Task: estimate the r2SCAN+D3(BJ) result for CuInSn in F-43m.
Answer: density of states N(E) averaged over approximately EF ± 0.2 eV 0.341 states/eV per atom and average vF 11.84 10⁵ m/s

Task: estimate the DFT-PBEsol result for WC-type ZrS in P-6m2 (-2% biaxial strain in the (10-10) plane).
Answer: density of states N(E) averaged over approximately EF ± 0.2 eV 0.135 states/eV per atom, energy relative to the unstrained structure 12.71 meV/atom and mean in-plane stress σ∥ (positive = tensile) -6.012 GPa

Q: What does DFT-PBEsol give for SnPb3C2Ge2 in Pmm2?
A: The density of states N(E) averaged over approximately EF ± 0.2 eV is 0.281 states/eV per atom.

Q: What does DFT-HSE06 give for the (110) surface of Pt2Ni3Al5 in P4/mmm (8.3 Å film)?
A: The density of states N(E) averaged over approximately EF ± 0.2 eV is 0.307 states/eV per atom.

Task: estimate the DFT-r2SCAN result for tetragonal BaLuTe2 in P4/mmm.
Answer: density of states N(E) averaged over approximately EF ± 0.2 eV 0.488 states/eV per atom, average vF 6.023 10⁵ m/s, polarization-averaged intraband plasma energy 3.881 eV, Drude plasma frequency for light polarized in the basal plane 3.897 eV, ωp ∥ c 3.847 eV and direction-averaged ρλ 21.70 10⁻¹⁶ Ω m²

Task: estimate the DFT-PBEsol result for tetragonal Ta3Ti4 in I4/mmm.
Answer: density of states N(E) averaged over approximately EF ± 0.2 eV 2.007 states/eV per atom, Hill-averaged shear modulus GH 25.03 GPa, VRH Young's modulus 71.07 GPa, C11 167.2 GPa, C12 134.0 GPa and C13 139.2 GPa

Q: What does DFT-r2SCAN give for Au4Ga3Sb in I4/mmm?
A: The density of states N(E) averaged over approximately EF ± 0.2 eV is 0.386 states/eV per atom.

Q: What does r2SCAN+rVV10 give for a 2D sheet of OsReO6 (biaxially strained in plane by +1.6%)?
A: The density of states N(E) averaged over approximately EF ± 0.2 eV is 0.281 states/eV per atom, the spin polarization P close to the Fermi level is 29.78 % and the highest spin moment of any atom is 0.683 Bohr magnetons.

Task: estimate the DFT-HSE06 result for tetragonal Hf2TaIr(110) surface in P4/mmm (9.2 Å thin film).
Answer: density of states N(E) averaged over approximately EF ± 0.2 eV 0.647 states/eV per atom

Q: What does AM05 give for VMoPd8 in P4/m?
A: The density of states N(E) averaged over approximately EF ± 0.2 eV is 0.928 states/eV per atom.

Q: What does optPBE-vdW give for CrZnAl2 in I-4m2 (on the lattice of WZnAl2)?
A: The density of states N(E) averaged over approximately EF ± 0.2 eV is 0.759 states/eV per atom, the average vF is 2.958 10⁵ m/s, the spin polarization P close to the Fermi level is 2.36 % and the highest spin moment of any atom is 1.863 Bohr magnetons.

Q: What does mBEEF give for NbMoW5 in Cm?
A: The density of states N(E) averaged over approximately EF ± 0.2 eV is 0.408 states/eV per atom.

Task: estimate the DFT (LDA) result for orthorhombic LaSc3 in Cmmm.
Answer: density of states N(E) averaged over approximately EF ± 0.2 eV 1.362 states/eV per atom

Task: estimate the DFT-HSE06 result for cubic Mg7Ga in Fm-3m (remark: doubtful: differences from other cells or methods may come from unequal k-meshes, smearings or other settings).
Answer: density of states N(E) averaged over approximately EF ± 0.2 eV 0.359 states/eV per atom

Task: estimate the AM05 result for orthorhombic MgPd5 in Cmmm (ε_biax = +1.2% in the (001) plane).
Answer: density of states N(E) averaged over approximately EF ± 0.2 eV 1.035 states/eV per atom, energy relative to the unstrained structure 2.226 meV/atom and mean in-plane stress σ∥ (positive = tensile) 1.691 GPa

Task: estimate the DFT-r2SCAN result for monoclinic Ca3CoC4 in C2/m.
Answer: density of states N(E) averaged over approximately EF ± 0.2 eV 0.303 states/eV per atom, Hill-averaged shear modulus GH 33.31 GPa, VRH Young's modulus 86.84 GPa, isotropic Poisson ratio (VRH) 0.304, speed of sound (longitudinal, polycrystalline) 6.184 km s⁻¹ and polycrystalline shear wave velocity 3.284 km s⁻¹

Q: What does HISS give for the (110) surface of Fe3Co2Ni in P4mm (6.9 Å film)?
A: The density of states N(E) averaged over approximately EF ± 0.2 eV is 0.184 states/eV per atom, the spin polarization P close to the Fermi level is 36.80 % and the highest spin moment of any atom is 3.365 Bohr magnetons.

Task: estimate the HISS result for L12 Fe3Ga (uniaxial [111] strain of -1.5%) (remark: doubtful: the cells may be in different spin or electronic states, so their differences needn't come from the stated change).
Answer: density of states N(E) averaged over approximately EF ± 0.2 eV 0.372 states/eV per atom, spin polarization P close to the Fermi level -39.03 % and highest spin moment of any atom 2.885 Bohr magnetons
Measurements on unstrained Fe3Ga (Fm-3m) find an ordered moment of 2.18 μB (for Fe, 298 K, site D).

Q: What does MS-B86bl give for C11b Cr2Al in I4/mmm (uniaxial [100] strain of +1%)?
A: The density of states N(E) averaged over approximately EF ± 0.2 eV is 0.770 states/eV per atom and the average vF is 3.044 10⁵ m/s.

Q: What does DFT-PBEsol give for A15 Cr3Pt in Pm-3n?
A: The density of states N(E) averaged over approximately EF ± 0.2 eV is 1.416 states/eV per atom.

Task: estimate the N12 result for orthorhombic NbCoAl(100) surface in Pnma (12.1 Å thin film).
Answer: density of states N(E) averaged over approximately EF ± 0.2 eV 0.911 states/eV per atom

Q: What does vdW-DF-cx give for rhombohedral Sc2Cu2C in R-3m?
A: The density of states N(E) averaged over approximately EF ± 0.2 eV is 0.426 states/eV per atom.

Task: estimate the vdW-DF-cx result for tetragonal Sc4CGa2 in I4/mmm (at the lattice parameters of Y4CGa2) (remark: doubtful: the average over energy may be far from the value at the Fermi level itself, and can even change the other way).
Answer: density of states N(E) averaged over approximately EF ± 0.2 eV 0.336 states/eV per atom

Task: estimate the DFT-PBEsol result for hexagonal FeCd2Al3Ga3 in P-62m.
Answer: density of states N(E) averaged over approximately EF ± 0.2 eV 0.523 states/eV per atom, spin polarization P close to the Fermi level -10.71 % and highest spin moment of any atom 0.453 Bohr magnetons

Q: What does DFT (LDA) give for monoclinic GeSi3 in Cc (+3% strain along the [100] axis, no transverse cell relaxation)?
A: The density of states N(E) averaged over approximately EF ± 0.2 eV is 0.129 states/eV per atom.

Task: estimate the HSE03 result for tetragonal ZnTiGa2 in P4/mmm.
Answer: density of states N(E) averaged over approximately EF ± 0.2 eV 0.228 states/eV per atom and average vF 8.381 10⁵ m/s

Task: estimate the HSEsol result for tetragonal ScSi2 in I41/amd.
Answer: density of states N(E) averaged over approximately EF ± 0.2 eV 0.302 states/eV per atom

Task: estimate the vdW-DF3-opt1 result for orthorhombic Mo3RuCN in Imm2 (uniaxial [100] strain of +1%) (remark: doubtful: the average over energy may be far from the value at the Fermi level itself, and can even change the other way).
Answer: density of states N(E) averaged over approximately EF ± 0.2 eV 0.690 states/eV per atom

Task: estimate the AM05+U result for cubic Ni3InN in Pm-3m.
Answer: density of states N(E) averaged over approximately EF ± 0.2 eV 0.393 states/eV per atom

Q: What does rev-vdW-DF2 give for tetragonal MoPdNi2Ge2 in P4mm (-1.5% strain along the [001] axis, no transverse cell relaxation)?
A: The density of states N(E) averaged over approximately EF ± 0.2 eV is 0.814 states/eV per atom.

Task: estimate the AM05 result for tetragonal FePd2Al3 in P4/mmm.
Answer: density of states N(E) averaged over approximately EF ± 0.2 eV 0.473 states/eV per atom

Q: What does HSEsol give for CrB-type YGe in Cmcm (ε_biax = -0.8% in the (001) plane)?
A: The density of states N(E) averaged over approximately EF ± 0.2 eV is 0.393 states/eV per atom, the average vF is 5.751 10⁵ m/s, the energy relative to the unstrained structure is 1.758 meV/atom and the mean in-plane stress σ∥ (positive = tensile) is -1.684 GPa.